First-principles data

amorphous (Al<sub>2</sub>O<sub>3</sub>)<sub>0.361</sub>(SiO<sub>2</sub>)<sub>0.571</sub>(TiO<sub>2</sub>)<sub>0.068</sub>; r²SCAN (remark: a learned potential made the glass); energy of formation: -3.017 eV per atom
amorphous Ge<sub>21</sub>Si<sub>12</sub>S<sub>67</sub> (at.%); r2SCAN+D3 (remark: a learned potential made the glass); energy of formation: -0.395 eV per atom
amorphous Si<sub>0.52</sub>Al<sub>0.4</sub>Y<sub>0.08</sub>O<sub>1.581</sub>N<sub>0.119</sub>; r²SCAN (remark: a learned potential made the glass); energy of formation: -2.885 eV per atom
amorphous Si<sub>0.94</sub>Sc<sub>0.06</sub>O<sub>1.267</sub>N<sub>0.469</sub>; r²SCAN (remark: a learned potential made the glass); energy of formation: -2.356 eV per atom
amorphous Sb18Te82; r2SCAN+D3 (remark: a learned potential made the glass); energy of formation: 0.043 eV per atom
amorphous As32S68; r2SCAN+D3 (remark: a learned potential made the glass); energy of formation: -0.031 eV per atom
amorphous Si75Al25 oxide; r²SCAN (remark: a learned potential made the glass); energy of formation: -2.933 eV per atom
amorphous Sb24As5Te45.4S25.6; r2SCAN+D3 (remark: a learned potential made the glass); energy of formation: -0.040 eV per atom